[r²SCAN] orthorhombic La4Ni3O10 [No. 64] (remark: the magnetic order is undecided): net moment = 4.00 μB per formula unit
[r²SCAN+rVV10] Zr2Cu [I4/mcm]: total magnetic moment per formula unit = 0.00 μB
[r²SCAN] LaHfNbO5 [No. 61]: net magnetic moment = 0.00 μB/formula unit
[PBEsol+SOC] FePtNi [I4mm] (remark: another spin order may be lower): net magnetic moment = 3.74 μB/formula unit
[r²SCAN] HfTiV4 [No. 160] (remark: the magnetic order is undecided): net moment = 0.14 μB/formula unit
[r²SCAN+U] PbMnTeO6 [No. 149]: total magnetic moment per formula unit = 0.00 μB
[r²SCAN] CrTi6C4Nb [P-6m2] (remark: another spin order may be lower): total magnetic moment = 2.32 μB/formula unit
[r²SCAN+rVV10] Cs2CaMgF6 [No. 225]: magnetic moment per formula unit = 0.00 μB